Calculations on AsS2 [C2/m] with MACE-MPA-0+D3(BJ) (machine-learned potential) yield a unit cell volume of 256.2 Å³ and a number of formula units Z of 4.
With r2SCAN meta-GGA, we obtain for AsGa$_{2}$P [P4/mmm] a volume of the unit cell (4 atoms) of 71.40 Å³.
Calculations on Ca$_{4}$Hf$_{3}$O$_{10}$ [I4/mmm] with GGA-PBEsol yield a unit cell volume of 462.4 Å³ and a number of formula units Z of 2.
With r2SCAN meta-GGA, we obtain for AlBiO$_{3}$ [Cc] a unit cell volume (20 atoms) of 299.8 Å³ and a volume per atom of 14.99 Å³.
With DFT-LDA, we obtain for In$_{4}$NP$_{2}$Sb [P3m1] a volume of the unit cell (Z = 1) of 193.8 Å³.
With PET-MAD-S 1.6 (machine-learned potential), we obtain for As$_{6}$Hg$_{6}$RaSr$_{2}$ [P$\bar{3}$1m] a unit cell volume (Z = 1) of 414.8 Å³ and a volume per atom of 27.65 Å³.
Calculations on Cu$_{6}$GaPt [P$\bar{6}$m2] with r2SCAN meta-GGA yield a unit cell volume (Z = 1) of 99.19 Å³.
With AM05, we obtain for pyrite-type MgO$_{2}$ a unit cell volume (12 atoms) of 115.9 Å³.
Calculations on M'-O$_{4}$TaY [P2/c] with r2SCAN meta-GGA yield a conventional cell volume of 147.5 Å³, a number of formula units Z of 2 and a volume per atom of 12.29 Å³.
With r2SCAN+U, we obtain for CaLa$_{7}$Mn$_{8}$O$_{24}$ [Pm$\bar{3}$m] a cell volume V of 470.4 Å³ and a number of formula units Z of 1.
With r2SCAN meta-GGA, we obtain for HgMgTe$_{4}$Zn$_{2}$ [R3m] a cell volume (hexagonal axes) of 756.4 Å³ and a number of formula units Z of 3.
Calculations on Hf$_{3}$Ir$_{12}$V [P4/mmm] with r2SCAN meta-GGA yield a unit cell volume of 239.0 Å³ and a number of atoms in the cell of 16.
Calculations on α-Ti [P63/mmc] with DFT-LDA yield a unit cell volume (2 atoms) of 32.39 Å³.
With GGA-PBEsol, we obtain for Ag$_{2}$Cu$_{6}$NiRh$_{3}$ [I4mm] a unit cell volume (24 atoms) of 306.8 Å³.
Calculations on VNbO4 [C2/c] with r2SCAN meta-GGA yield a unit cell volume of 241.8 Å³ and a number of formula units Z of 4.
With GGA-PBEsol, we obtain for S-Al$_{2}$CuMg a volume of the conventional unit cell (16 atoms) of 259.2 Å³ and a volume per atom of 16.20 Å³.
With LAK, we obtain for RhPb2 [Fm-3m] a unit cell volume (12 atoms) of 314.7 Å³.
Calculations on alpha-V2O5 [Pmmn] with r2SCAN+U yield a unit cell volume of 178.8 Å³ and a number of atoms in the cell of 14.
Calculations on InPb$_{2}$SnTe$_{4}$ [R$\bar{3}$m] with GGA-PBE yield a conventional cell volume (hexagonal axes, Z = 3) of 806.6 Å³.
Calculations on Ag$_{2}$PbS$_{2}$ [P$\bar{3}$m1] with GGA-PBEsol yield a unit cell volume (5 atoms) of 106.5 Å³ and a volume per atom of 21.29 Å³.
Calculations on CrCs$_{2}$LiS$_{4}$ [Fddd] with r2SCAN+rVV10 yield a unit cell volume of 1856 Å³ and a number of formula units Z of 8.
With DFT-LDA, we obtain for HfSe$_{10}$Ti$_{4}$ [P$\bar{3}$m1] a cell volume of 306.1 Å³ and a number of atoms in the cell of 15.
With SOGGA, we obtain for InNaS$_{2}$ [P3m1] a cell volume (Z = 1) of 90.87 Å³ and a volume per atom of 22.72 Å³.
With r2SCAN+U, we obtain for rhombohedral CoF$_{6}$Zr [R$\bar{3}$] a conventional cell volume (hexagonal axes, 24 atoms) of 361.9 Å³.